Computed values

compound & space group & system & functional & remark & median energy of the optical transitions [eV] \\
\hline
Zn$_{5}$HgS$_{6}$ & P1, triclinic & on the lattice of Zn5HgSe6 & DFT-PBEsol & - & 5.614 \\
Li$_{3}$N & Cmcm, orthorhombic & - & mTASK & - & 7.196 \\
Kr & Fm-3m & at 8 GPa & BEEF-vdW & - & 12.86 \\
SnGe$_{3}$Se$_{3}$Te & Amm2, orthorhombic & +2% biaxial strain in the (100) plane & mBJ & - & 2.062 \\
NaMg$_{2}$InSe$_{4}$ & Ama2, orthorhombic & - & DFT-PBEsol & - & 5.300 \\
KNbO$_{3}$ & Pm$\bar{3}$m, cubic & +3% uniaxial strain along [001] & AK13 & - & 5.063 \\
CaBiSbO$_{4}$ & Cm, monoclinic & 1 + 1 superlattice & revM06 & - & 8.992 \\
Pb$_{2}$ZnF$_{6}$ & I4/mmm, tetragonal & on the lattice of Ba2ZnF6 & DFT-PBEsol & - & 7.451 \\
tetragonal PbTiO$_{3}$ & - & - & DFT-PBEsol & doubtful: it relaxed to a cell whose proportions differ from the given one's by over 8% & 5.754 \\
chalcopyrite MgSiAs$_{2}$ & - & - & WC & - & 3.869 \\